Calculated properties

- Ga4ZnCd2Cu4Na (space group No. 127), (210) surface plane: r2SCAN surface energy 0.9 J m-2
- Fe4ZrSi2 (space group No. 58), (211) surface plane: r2SCAN surface energy 2.1 J m-2
- wurtzite-derived Mg2SbN3 (space group Cmc21), (010) surface: r2SCAN surface energy 1.5 J m-2
- MnMoV4 (space group No. 123), (203) surface plane: r2SCAN surface energy 2.7 J m-2